Computed values

crystal	space group	system	functional	result	observed
Ir2CsAs2	#139	-	r²SCAN	calculated E_g 0.00 eV	-
NaHTe	#11	-	r²SCAN	E_form -0.49 eV atom⁻¹	-
La5LuIn2	I4/mmm	-	r²SCAN	volume 31.7 Å³/atom	-
HgCdO2	C2/m	-	r2SCAN+rVV10	calculated direct gap E_g^dir 1.07 eV	-
PdBeF4	#82	temperature: 300	GGA-PBEsol	4ph share of the total scattering rate of heat-carrying phonons in a PBEsol phonon BTE calculation at 300 K 12 %; MFP above which phonons contribute half of κ_L at 300 K from the Boltzmann transport equation with PBEsol 23.8 nm	-
Ga5AlIn2O12	#1	-	GGA-PBE	E_form -1.90 eV atom⁻¹	-
FeO	C2/c	-	PBE0	E_form -1.53 eV atom⁻¹	FeO (Fm-3m): formation enthalpy -272 kJ/mol
MgSnN2	I-42d	-	HSE	volume 13.8 Å³/atom	-
CdCu2SrCl6	#149	-	r2SCAN+D3	ρ_calc 3.63 g/cm^3; energy above the convex hull of competing phases 56 meV/atom	-
B2 RuSi	-	-	r²SCAN	directionally averaged bare plasma frequency 5.808 eV; (ρλ)_avg over directions 17.44 10⁻¹⁶ Ω m²	-
BiSnKAs2	#160	-	r2SCAN+rVV10	energy above the convex hull of competing phases -15 meV/atom	-
UO3	#140	-	r²SCAN	magnetization M 0.00 μB/atom	-